We ran r2SCAN+rVV10 on Tl(IO3)(SeO4) in P1 and found that its total magnetic moment per atom is 0.0 μ_B/atom. We ran r2SCAN+U+rVV10 on TlCoCl4 in P-1 and found that its total magnetic moment per atom is 0.0 μ_B/atom.